formula	space group	method	result
Cs2RbSbF6	I4/m, #87	PBEsol	electron effective mass 0.95 m_e
CoNi2	Pnma, #62	r²SCAN	bulk resistivity times mean free path along the axis where the product is largest 11.5 ×10⁻¹⁶ Ω m²; spin polarisation of the current 79 %